Calculated properties

Co2 Fe1 Si6 in Cmcm, no. 63 by r2SCAN -> width of the energy window where the principal components of Re ε differ in sign 0.00 eV, metric chroma (C*) 3, CIE L* 65, CIE a* 3, CIELAB yellow-blue coordinate b* 0.0, minimum plasma frequency over polarization directions 2.42 eV
Ti1 W3 in Immm, no. 71 by r2SCAN -> width of the energy window where the principal components of Re ε differ in sign 0.00 eV, metric chroma (C*) 3, CIE L* 80, CIE a* 1, CIELAB yellow-blue coordinate b* 3, minimum plasma frequency over polarization directions 4.90 eV
Cd3 Hg1 in P6₃/mmc, no. 194 by r2SCAN -> width of the energy window where the principal components of Re ε differ in sign 0.00 eV, metric chroma (C*) 7, CIE L* 90.1, CIE a* -2, CIELAB yellow-blue coordinate b* -6, minimum plasma frequency over polarization directions 6.96 eV
Th7Te12 in P-6 by r²SCAN+rVV10 -> width of the energy window where the principal components of Re ε differ in sign 0.00 eV, metric chroma (C*) 5, CIE L* 67, CIE a* -1, CIELAB yellow-blue coordinate b* -4, minimum plasma frequency over polarization directions 0.79 eV